Simulation summary

Calculations on cubic double perovskite strontium aluminum tantalate with r²SCAN yield a negative of the reaction energy for CO2 uptake of 1.36 eV per molecule and a first-step gravimetric CO2 capacity of 13.8 %. Calculations on NbCrBa2O6 [Fm-3m] with r²SCAN yield a negative of the reaction energy for CO2 uptake of 1.43 eV per molecule and a first-step gravimetric CO2 capacity of 6.4 %. Calculations on PuInBa2O6 [Fm-3m] with r²SCAN yield a negative of the reaction energy for CO2 uptake of 2.01 eV per molecule and a first-step gravimetric CO2 capacity of 9.0 %. With r²SCAN, we obtain for ReYbBa2O6 [Fm-3m] a negative of the reaction energy for CO2 uptake of 1.67 eV per molecule and a first-step gravimetric CO2 capacity of 10.7 %.